formula & space group & system & functional & remark & result \\
\hline
Cs2MoO2S2 & C2/c & (001) slab, 8.7 Å thin film & DFT-HSE06 & - & theoretical bandgap 3.60 eV \\
LaAl & Cmcm & (001) surface & r2SCAN+rVV10 & - & workfunction 3.53 eV \\
CoPt & P4/nmm & - & DFT-r2SCAN & - & density of states at the Fermi level 0.84 per eV per atom \\
SrSb2O6(10-12) on an AlGa3N4(010) [wurtzite (11-20)] substrate & - & - & r2SCAN+rVV10 with HSE06 band edges & - & valence band lineup (SrSb2O6 measured from AlGa3N4) -2.84 eV; conduction band lineup (SrSb2O6 measured from AlGa3N4) -1.72 eV \\
SmCu(CN2)2 & R-3m & - & DFT-HSE06 & 4f levels left out & theoretical Eg^dir 3.06 eV; bandgap calculated with spin–orbit coupling (SOC) 2.87 eV \\
MgRuPdIn & F-43m & (111) in-plane biaxial strain of -2.4%, no out-of-plane cell relaxation & DFT-HSE06 & - & density of states within about 0.2 eV of the Fermi energy 0.292 states/eV per atom; mean magnitude of the group velocity on the Fermi surface 7.942 10⁵ m/s; E_strain 21.66 meV atom⁻¹; average in-plane stress (tensile positive) -9.659 GPa \\
Pd7P & Aea2 & - & DFT-r2SCAN & - & Vzz(P) -2.37 ×10²¹ V/m²; (Vxx − Vyy)/Vzz at the P site 0.24 \\
SrHfGe2O7 & C2 & at T = 300 K & DFT-r2SCAN & - & phonon frequency at 50% of cumulative κ_lat (grain size 100 nm) 83 cm-1; phonon frequency at 90% of cumulative κ_lat (grain size 100 nm) 278 cm-1 \\
PSF3 & Pmn21 & at 1.5 GPa & PET-MAD-S 1.6+D3(BJ) (machine-learned potential) & - & atomic volume 15.9 Å3/atom \\
Th2Zn17-type Y2Fe17N3 & - & - & r2SCAN+SOC & - & local orbital moment on N for spin quantisation along the c axis 0.002 μ_B \\
Y3CoAl3 & C2/m & - & DFT-r2SCAN & - & elastic stiffness C11 126 GPa; elastic stiffness C12 49.7 GPa; elastic stiffness C13 34.4 GPa; elastic stiffness C22 80.9 GPa; elastic stiffness C23 57.9 GPa; elastic stiffness C33 134 GPa \\
Ag2CdGeS4 & Pna21 & - & DFT-r2SCAN & - & highest principal lattice thermal conductivity (LTC) at 300 K from an r2SCAN phonon BTE calculation 0.56 W/m·K \\
La2ZnNiO6 & R-3 & - & r2SCAN+U shifted to the HSE06 gap & - & n(0) 2.65; high-frequency dielectric constant 7.03; RI at 589 nm 3.02; optical birefringence (λ → ∞) 0.040; Δn(589 nm) 0.048; absorption threshold for vertical transitions at α = 1 μm⁻¹ 2.68 eV \\
SrRh2Sb2 & I4/mmm & - & DFT-r2SCAN & - & ε′(633 nm) 0.62; absorptive part ε2 of the complex permittivity for 633 nm light 14 \\
TiNiAs & Pnma & - & DFT-r2SCAN & - & plasma frequency along the a axis 2.5 eV; b-axis plasma energy 1.8 eV; ħω_p,c 2.1 eV \\
LiBeP & P4/nmm & vacancy on the P sublattice & r2SCAN with HSE06 band edges & - & number of unpaired electrons in the +1 charge state 0.00; number of unpaired electrons in the 0 charge state 1 \\